Compound; Symmetry; Method; net spin moment [μB per atom]
orthorhombic Mn4P2O9; Pnma; r2SCAN; 1.33